DFT results

Calculations on FrLiCdTe$_{2}$ (I$\bar{4}$m2) with r2SCAN+rVV10 yield a Cd–Te nearest-neighbor distance of 2.86 angstrom, a Li–Te nearest-neighbor distance of 2.86 angstrom and a Fr–Te nearest-neighbor distance of 4.00 angstrom.
Calculations on Rb$_{2}$AuTaSe$_{4}$ (Fddd) with r2SCAN+rVV10 yield a Ta–Se nearest-neighbor distance of 2.42 angstrom, an Au–Se nearest-neighbor distance of 2.61 angstrom and a Rb–Se nearest-neighbor distance of 3.47 angstrom.
Calculations on RuRhAlSi (F$\bar{4}$3m) with r²SCAN yield a Rh–Al nearest-neighbor distance of 2.55 angstrom, a Ru–Al nearest-neighbor distance of 2.55 angstrom and a Ru–Si nearest-neighbor distance of 2.55 angstrom.
Calculations on HfTeSe (P3m1) with r2SCAN+rVV10 yield a Hf–Se nearest-neighbor distance of 2.67 angstrom and a Hf–Te nearest-neighbor distance of 2.88 angstrom.
With r²SCAN, we obtain for SrMgGa$_{4}$ (P6/mmm) a Ga–Ga nearest-neighbor distance of 2.56 angstrom, a Mg–Ga nearest-neighbor distance of 2.99 angstrom and a Sr–Ga nearest-neighbor distance of 3.36 angstrom.
Calculations on Ca$_{4}$RhGe (C2/c) with r²SCAN yield a Ca–Rh nearest-neighbor distance of 2.89 angstrom and a Ca–Ge nearest-neighbor distance of 3.07 angstrom.
Calculations on Ti2PtAs2 (P63/mmc) with r²SCAN yield a Pt–As nearest-neighbor distance of 2.33 angstrom and a Ti–As nearest-neighbor distance of 2.65 angstrom.
With r²SCAN, we obtain for Ti3Ni2 (Pmmm) a Ti–Ni nearest-neighbor distance of 2.50 angstrom and a Ti–Ti nearest-neighbor distance of 2.79 angstrom.
Calculations on BaSrCa$_{2}$ (Cm) with r²SCAN yield a Ca–Ca nearest-neighbor distance of 4.06 angstrom, a Sr–Ca nearest-neighbor distance of 4.10 angstrom and a Ba–Ca nearest-neighbor distance of 4.11 angstrom.
Calculations on LiTbCu$_{2}$P$_{2}$ (P$\bar{3}$m1) with r²SCAN yield a Cu–P nearest-neighbor distance of 2.33 angstrom, a Li–Cu nearest-neighbor distance of 2.55 angstrom and a Tb–P nearest-neighbor distance of 2.88 angstrom.
Calculations on Y2Ni4GaSn3 (P-4m2) with r²SCAN yield a Ni–Sn nearest-neighbor distance of 2.46 angstrom, a Ni–Ga nearest-neighbor distance of 2.48 angstrom and an Y–Sn nearest-neighbor distance of 3.23 angstrom.
With r2SCAN+rVV10, we obtain for SrTeSe2 (Pm) a Te–Se nearest-neighbor distance of 2.69 angstrom and a Sr–Se nearest-neighbor distance of 3.14 angstrom.